We ran HSE06 on AlMgCsF6 (Imma) and found that its total magnetic moment is 0.00 μB per formula unit. When KCrO2 (potassium chromite) (R-3m) is calculated with r2SCAN+U, the total magnetic moment is 0.00 μB per formula unit. We ran LDA on Co2Pt (Fd-3m) (remark: another spin order may be lower) and found that its total magnetic moment is 3.78 μB per formula unit. When AlCaSiH (P3m1) is calculated with r2SCAN+rVV10, the total magnetic moment is 0.00 μB per formula unit. We ran r2SCAN on Al4Be17Co3 (P-43m) and found that its total magnetic moment is 0.00 μB per formula unit. We ran r2SCAN+rVV10 on Ti4Zn3Al (Pmmm) and found that its total magnetic moment is 0.00 μB per formula unit. When ThVO3N (C2/m) is calculated with HSE06, the total magnetic moment is 0.00 μB per formula unit. When Cr2SiO4 (Fddd) is calculated with r2SCAN, the total magnetic moment is 0.00 μB per formula unit. When Na3TlP2O8 (C2/m) is calculated with r2SCAN, the total magnetic moment is 0.00 μB per formula unit. When Cu5V (Cmmm) is calculated with N12 (remark: another spin order may be lower), the total magnetic moment is 2.18 μB per formula unit. When Co2Na3O5 (C2) is calculated with r2SCAN+U, the total magnetic moment is 0.00 μB per formula unit. We ran r2SCAN on LiNi2Si2 (P-3m1) and found that its total magnetic moment is 0.00 μB per formula unit. When D03 GaFe3 (Fm-3m) is calculated with PBEsol, the total magnetic moment is 5.93 μB per formula unit. When CdLiPS4 (I-4) is calculated with r2SCAN, the total magnetic moment is 0.00 μB per formula unit. We ran MS2 on β-pyrochlore Os2CsO6 and found that its total magnetic moment is 0.00 μB per formula unit. We ran optB86b-vdW on Bi2O3 (Cmc21) and found that its total magnetic moment is 0.00 μB per formula unit.